Simulation summary

HSE06 + spin-orbit coupling run on BiGeTe3 [P-31m] finished: hole effective mass along the heaviest direction = 0.20 m_e, m_dh* = 0.11 m_e, valence band effective density of states N_v at 300 K = 9.7e+17 cm⁻³